Computed values

Crystal & Space group & Method & Remark & Total magnetic moment per formula unit [μB] \\
\hline
cubic Rb$_{3}$Ag$_{4}$F$_{12}$ & Im-3m, cubic & r²SCAN & - & 0.00 \\
monoclinic MnReS$_{4}$ & P2/m, monoclinic & GGA-PBEsol & another spin order may be lower & 0.85 \\
KIrO4 & I41/amd & HSE06 & - & 0.00 \\
Tl3BiF6 & R3 & r²SCAN+rVV10 & - & 0.00 \\
trigonal MgPdTeO$_{6}$ & P312, trigonal & r²SCAN & - & 0.00 \\
HfLa2O6Ru & P21/c, No. 14 & r²SCAN & - & 0.00 \\
monoclinic Na$_{4}$Ti$_{11}$O$_{24}$ & P2$_{1}$/m, monoclinic & r²SCAN+rVV10 & - & 0.00 \\
hexagonal ErNbInC & P6$_{3}$mc, hexagonal & r²SCAN & another spin order may be lower & 3.00 \\
AcNbO4 & P2/c & r²SCAN & - & 0.00 \\
CaAl3(NO2)F12 & C2/m & r²SCAN+rVV10 & - & 0.00 \\
tetragonal Ti$_{2}$CoGa$_{8}$ & P4/mmm, tetragonal & r²SCAN & - & 0.00 \\
monoclinic Tm$_{12}$SbTe$_{20}$ & P2/m, monoclinic & r²SCAN+rVV10 & 4f moments left out & 0.00 \\
tetragonal Co$_{2}$Ni$_{3}$Al$_{6}$ & P4/mmm, tetragonal & r²SCAN & - & 2.36 \\
Zn3In2Te6 & R3 & r²SCAN & - & 0.00 \\
Th3P4-type La$_{3}$S$_{4}$ & - & vdW-DF-cx & - & 0.00 \\
cubic MnRh & Pm-3m, cubic & GGA-PBEsol & other calculations of this phase find no net moment & 4.05 \\